Compound	Symmetry	Method	Result
V	Im-3m	DFT (PBEsol)	cell volume V 25.87 Å³; number of atoms in the cell 2
EuLi2GeS4	I-42m	PBE+D3	unit cell volume 314.4 Å³; number of atoms in the cell 16
TaZrC2 (tantalum zirconium carbide)	R-3m	DFT (PBE)	volume of the conventional unit cell (hexagonal axes) 144.3 Å³; number of atoms in the cell 12
Ir-Pd compound Ir2Pd3	C2/m	DFT (PBEsol)	cell volume (10 atoms) 143.1 Å³; volume per atom 14.31 Å³